* La2Ni3CuGe4 (space group P-4m2, no. 115): r²SCAN Re(ε) at 633 nm 0.29, imaginary permittivity ε″ at 633 nm 11
* Ba2NiPd3Sb4 (space group P-4m2): r²SCAN reflectance at a wavelength of 450 nm 33 %, reflectance at a wavelength of 550 nm 37 %, reflectance at a wavelength of 633 nm 49 %, reflectance at a wavelength of 650 nm 51 %